crystal, symmetry, functional, remark, total magnetic moment [μB per formula unit]
orthorhombic GaTeBr, "Pnnm, #58", HSE06+D3, -, 0.00
Mn3NiP, P4/mmm, PBE, not the ground state, 9.27